Simulation summary

With r2SCAN meta-GGA, we obtain for Sr2SnO2S2 in C2/m a cell volume of 279.3 Å³ and a number of formula units Z of 2.